Simulation summary

formula & space group & functional & remark & result \\
\hline
Ru2Ir2Co & Immm & optB88-vdW & another spin order may be lower & net moment 0.68 μB/formula unit \\
TlRuTeO6 & P312 & r²SCAN & - & magnetic moment 0.00 μB per formula unit \\
Y2Ni2I & P6_3/mmc & r²SCAN & the magnetic order is undecided & total moment μ_tot 0.14 μB per formula unit \\
NbVF6 & I4/mmm & BEEF-vdW & - & net moment per formula unit 0.00 μB \\
Cs2NaYCl6 & Fm-3m & PBE0 & - & total magnetic moment per formula unit 0.00 μB \\
CrIr3 & Pm-3m & HSE06 & doubtful & magnetic moment per formula unit 1.49 μB \\
ZnGa2ZrN4 & P3m1 & r²SCAN & - & magnetic moment per formula unit 0.00 μB \\
Ti2FeCoSb2 & P-4m2 & GGA-PBE & - & total spin moment 0.92 μB per formula unit \\
ZrNi4Sb & F-43m & r²SCAN & - & total magnetic moment 1.10 μB per formula unit \\
Cr2NbTe6 & P-31m & SCAN+rVV10 & not the ground state & total spin moment 5.19 μB per formula unit \\
Mn2Co4ZnIn & P4/mmm & LDA & another spin order may be lower & total spin moment 7.47 μB per formula unit \\
Ac5Rh2 & C2/c & r²SCAN & - & total spin moment 0.00 μB/formula unit \\